DFT results

Q: What does DFT (PBEsol) give for a neutral N vacancy in calcium palladium nitride Ca4Pd2N (I4/mmm) (35-atom supercell)?
A: The DOS within ~0.4 eV of EF is 0.466 states/eV per atom.

Q: What does OFR2 give for ordered Ca5Mg0.5Cd0.5 (I4/mmm)?
A: The DOS within ~0.4 eV of EF is 0.990 states/eV per atom.

Task: estimate the DFT (PBEsol) result for WCrNi6 (Pmm2) (-1% uniaxial strain along [010]).
Answer: DOS within ~0.4 eV of EF 0.920 states/eV per atom, highest spin moment of any atom 1.258 Bohr magnetons, total energy per atom referenced to zero strain 1.177 meV/atom and uniaxial stress (tension positive) -3.547 GPa

Task: estimate the DFT (r2SCAN) result for the Ni-Ru-Al compound NiRuAl3 (Cmmm) (superlattice with 1/1 periodicity).
Answer: DOS within ~0.4 eV of EF 0.437 states/eV per atom

Q: What does DFT (LDA) give for Pt3TiTeSe7 (Cm) (+1.6% (001) biaxial strain)?
A: The DOS within ~0.4 eV of EF is 0.256 states/eV per atom.

Q: What does optB88-vdW give for In3GaS4Te2 (Cm)?
A: The DOS within ~0.4 eV of EF is 0.096 states/eV per atom.

Q: What does DFT (r2SCAN) give for a neutral Mn vacancy (site 2 of 2) in Mn-Cu-Al compound Mn3CuAl4 (P4/mmm) (32-atom supercell)?
A: The DOS within ~0.4 eV of EF is 0.418 states/eV per atom, the spin polarization near the Fermi level is -19.69 %, the total spin moment ms of the cell is 30.27 Bohr magnetons and the highest spin moment of any atom is 3.147 Bohr magnetons.

Q: What does HISS give for a H substitutional on O in anti-ThCr2Si2-type La2BiO2 (sublattice concentration 1/10) (remark: doubtful: the cells may differ in a second way, such as a distortion that only some of them made, so their differences needn't come from the stated change)?
A: The DOS within ~0.4 eV of EF is 0.085 states/eV per atom.

Q: What does DFT (LDA) give for Cd3Ga3Bi3SeS2 (Cm)?
A: The DOS within ~0.4 eV of EF is 0.051 states/eV per atom.

Task: estimate the DFT (r2SCAN) result for the Mg-Au-Ga compound MgAuGa (F-43m).
Answer: DOS within ~0.4 eV of EF 0.365 states/eV per atom

Task: estimate the DFT (r2SCAN) result for Cr3PtAu4 (P2/m) (+1.2% uniaxial strain along [100]).
Answer: DOS within ~0.4 eV of EF 0.521 states/eV per atom, highest spin moment of any atom 3.834 Bohr magnetons, total energy per atom referenced to zero strain 0.834 meV/atom and uniaxial stress (tension positive) 1.654 GPa

Task: estimate the DFT (LDA) result for Pd5AgSi (P4/mmm).
Answer: DOS within ~0.4 eV of EF 0.581 states/eV per atom

Task: estimate the hybrid DFT (HSE06) result for a Ga substitutional on Si in CaPd2GeSi (I4mm) (sublattice concentration 1/5).
Answer: DOS within ~0.4 eV of EF 0.415 states/eV per atom

Q: What does r2SCAN-L give for a neutral Pt vacancy (4-fold site) in calcium platinum aluminum germanide Ca2Pt3AlGe4 (P-4m2) (30-atom supercell)?
A: The DOS within ~0.4 eV of EF is 0.400 states/eV per atom.

Q: What does hybrid DFT (HSE06) give for In5AlN4Sb2 (P3m1)?
A: The DOS within ~0.4 eV of EF is 0.207 states/eV per atom.

Task: estimate the DFT (PBEsol) result for a neutral Sc vacancy (next to 12 Fe, 3 Mg and 1 Sc) in Mg-Sc-Fe compound MgSc3Fe8 (R3m) (36-atom supercell).
Answer: DOS within ~0.4 eV of EF 0.942 states/eV per atom, spin polarization near the Fermi level -8.55 %, total spin moment ms of the cell 33.29 Bohr magnetons and highest spin moment of any atom 1.708 Bohr magnetons

Q: What does DFT (r2SCAN) give for a Li substitutional on Ni in iron nickel boride Fe2NiB2 (P4/mbm) (sublattice concentration 1/8)?
A: The DOS within ~0.4 eV of EF is 0.523 states/eV per atom, the spin polarization near the Fermi level is -31.46 %, the total spin moment ms of the cell is 35.68 Bohr magnetons and the highest spin moment of any atom is 2.187 Bohr magnetons.

Q: What does DFT (PBEsol) give for the Mg-Pt-Ru compound Mg2Pt9Ru (P4/mmm)?
A: The DOS within ~0.4 eV of EF is 0.961 states/eV per atom, the polycrystalline shear modulus in the Voigt-Reuss-Hill approximation is 99.70 GPa, the Hill Young's modulus EH is 262.3 GPa, the elastic stiffness constant C11 is 338.3 GPa, the elastic stiffness constant C12 is 189.6 GPa and the elastic stiffness constant C13 is 186.5 GPa.

Q: What does DFT (PBEsol) give for a W substitutional on Nb in rock-salt niobium carbide (sublattice concentration 1/16)?
A: The DOS within ~0.4 eV of EF is 0.363 states/eV per atom.

Task: estimate the AM05 result for a neutral Y self-interstitial in yttrium rhodium gallium silicide Y3RhGa3Si2 (P31m) (27-atom supercell).
Answer: DOS within ~0.4 eV of EF 0.400 states/eV per atom

Task: estimate the r2SCAN+rVV10 result for PdTeSe (P2_1/c) (uniaxial strain ε = +1.6% along [010]).
Answer: DOS within ~0.4 eV of EF 0.525 states/eV per atom, total energy per atom referenced to zero strain 0.790 meV/atom and uniaxial stress (tension positive) 0.812 GPa

Task: estimate the DFT (PBEsol) result for neutral Ga on the Cu site in Ca-Pt-Cu-Ga compound CaPtCuGa2 (I-4m2) (25-atom supercell).
Answer: DOS within ~0.4 eV of EF 0.458 states/eV per atom

Task: estimate the HSE12 result for the tantalum vanadium germanide Ta4V2Ge5 (Ibam).
Answer: DOS within ~0.4 eV of EF 0.386 states/eV per atom

Q: What does DFT (PBEsol) give for SrFeCr2O8 (P-3m1)?
A: The DOS within ~0.4 eV of EF is 0.257 states/eV per atom, the spin polarization near the Fermi level is -97.85 %, the polycrystalline shear modulus in the Voigt-Reuss-Hill approximation is 27.91 GPa, the Hill Young's modulus EH is 74.53 GPa, the elastic stiffness constant C11 is 135.3 GPa and the elastic stiffness constant C12 is 71.59 GPa.

Q: What does DFT (PBEsol) give for a S substitutional on N in vanadium palladium nitride V3PdN (R-3m) (sublattice concentration 1/7)?
A: The DOS within ~0.4 eV of EF is 1.007 states/eV per atom.

Q: What does hybrid DFT (HSE06) give for the Hf-Ti-Ni-W compound HfTiNi2W2 (Imm2)?
A: The DOS within ~0.4 eV of EF is 0.700 states/eV per atom, the polycrystalline shear modulus in the Voigt-Reuss-Hill approximation is 74.26 GPa, the Hill Young's modulus EH is 198.5 GPa, the Γ-point frequency of the computational cell's topmost phonon branch is 304.6 cm^-1, the Hill-averaged Poisson ratio is 0.337 and the aggregate compressional wave velocity VP is 4.849 km/s.

Q: What does DFT (PBEsol) give for the titanium cobalt phosphide TiCo2P2 (P-3m1) (remark: doubtful: the average over energy may be far from the value at the Fermi level itself, and can even change the other way)?
A: The DOS within ~0.4 eV of EF is 0.727 states/eV per atom.

Q: What does OFR2 give for the Pt-Au compound Pt4Au (C2/m)?
A: The DOS within ~0.4 eV of EF is 1.244 states/eV per atom.

Q: What does hybrid DFT (HSE06) give for a neutral W-on-Te antisite (site 1 of 2) in NbW2S4Te2 (P1) (36-atom cell)?
A: The DOS within ~0.4 eV of EF is 0.204 states/eV per atom.

Q: What does optB88-vdW give for a neutral H interstitial in barium rhodium boride BaRh2B2 (I4/mmm) (25-atom supercell)?
A: The DOS within ~0.4 eV of EF is 0.292 states/eV per atom.

Q: What does DFT (r2SCAN) give for rock-salt mercuric oxide?
A: The DOS within ~0.4 eV of EF is 0.358 states/eV per atom and the Γ-point frequency of the computational cell's topmost phonon branch is 318.7 cm^-1.

Q: What does DFT (r2SCAN) give for the Sc-Ir-Ni-Zn compound Sc4IrNi2Zn (R-3m)?
A: The DOS within ~0.4 eV of EF is 0.596 states/eV per atom.